Ba$_{4}$Se$_{3}$Te (space group No. 139) was studied in WC, where its energy of formation equals -1.97 eV/atom.